crystal  space group  system  functional  calculated electronic band gap [eV]
Be2SSe  I-42d  biaxial ε_∥ = -3%, (100) plane  DD-RSH-CAM  3.77
RhScSb2  P-3m1  -  HSE  0.00
Mg3CdO4  Cm  -  HSE  3.37
Pt2Pb2SSe3  P4mm  -  HSE  0.00
BaTiNiAs2  I-4m2  -  DFT-LDA  0.00
V2CPb  P63/mmc  -  HSE  0.00
C14H12CoN4  C2/c  -  HSE  3.76
MgBaPF  P4/nmm  -  r²SCAN  2.14